Simulation summary

We ran PET-OMat-S (machine-learned potential) on Fe2PdPt (P4/mmm, tetragonal) (remark: doubtful: the cell and its end members may not have kept one structure) and found that its PtPd3–PtFe3 mixing energy (Pm-3m endmembers as reference) is -89.69 meV per atom.